Computed values

Y3CTe2 [Immm] was studied in r2SCAN+rVV10, where its T<sub>vis</sub> of a 10 nm film equals 43 %, its hyperbolic window width equals 0.29 eV and its interband ε<sub>2</sub> averaged over 800–2500 nm equals 1.7.
SrSc2S3 [P-3m1] was studied in r²SCAN, where its T<sub>vis</sub> of a 10 nm film equals 84 %, its hyperbolic window width equals 0.56 eV and its interband ε<sub>2</sub> averaged over 800–2500 nm equals 16.
the ruthenium aluminum silicide Ru<sub>6</sub>Al<sub>5</sub>Si [Cmmm] was studied in r²SCAN, where its T<sub>vis</sub> of a 10 nm film equals 63 %, its hyperbolic window width equals 0.00 eV and its interband ε<sub>2</sub> averaged over 800–2500 nm equals 5.1.